When orthorhombic Cl₄Na₂Zn (space group Cmmm, no. 65) is calculated with PBEsol, the unit cell volume is 330.6 Å³ and the number of formula units Z is 2. We ran SCAN on cubic CdIr₂Sc (space group Fm3̄m, no. 225) and found that its unit cell volume is 259.8 Å³, its number of atoms in the cell is 16 and its volume per atom is 16.24 Å³. When monoclinic Bi₂Br₄HgSe₂ (space group P2₁/c, no. 14) is calculated with PBEsol, the unit cell volume is 580.7 Å³ and the number of atoms in the cell is 18. When cubic FeIrNb₆ (space group Pm3̄, no. 200) is calculated with r2SCAN, the unit cell volume (8 atoms) is 134.9 Å³.